Computed values

r²SCAN run on Sn₂Al₂Sr (I4/mmm) finished: ⟨ε_2^inter⟩ (800–2500 nm) = 10
r²SCAN run on Ir₂TiO₆ (P4₂/mnm) finished: magnetization M = 0.00 μ_B/atom
r2SCAN+rVV10 with HSE06 band edges run on Sr₄As₂O (001) grown on Ga₂AsP (001) [zincblende (100)] finished: ΔE_v (film relative to the substrate) = -0.41 eV, ΔE_c (film relative to the substrate) = -0.42 eV
r²SCAN run on CaSr₈Ba₆ (R3̄) finished: K/G = 2.00, longitudinal wave velocity = 2.42 km s⁻¹, shear sound velocity = 1.33 km s⁻¹, mean acoustic wave velocity = 1.48 km s⁻¹, T_Debye = 112 K, minimum lattice thermal conductivity κ_min = 0.18 W m⁻¹ K⁻¹
r²SCAN run on GaCo₂Nb₂Sb (I4̄2d) finished: frequency of the highest polar LO mode = 329 cm-1
PBEsol run on ordered PbSn₀.₅Si₀.₅As₂ (I4̄) (remark: doubtful: it relaxed to a cell whose proportions differ from the given one's by over 8%) finished: heat of formation = 0.09 eV atom⁻¹
r²SCAN run on ScPd₂O₄ (I4₁/a) finished: ε_2^inter(0.5 eV) = 1.0, ε_2^inter(0.75 eV) = 1.8, ε_2^inter(1 eV) = 2.8, ε_2^inter(1.25 eV) = 3.6, ε_2^inter(1.5 eV) = 3.4, ε_2^inter(2 eV) = 2.6
r2SCAN+rVV10 run on ordered Ba₀.₇₅Ca₀.₂₅Se (Cmmm), at T = 600 K finished: 3rd-order/2nd-order force ratio in percent for thermal displacements with classical statistics = 27, percent 4-phonon contribution to τ⁻¹ of heat-carrying phonons = 17, off-diagonal contribution to lattice thermal conductivity in percent = 11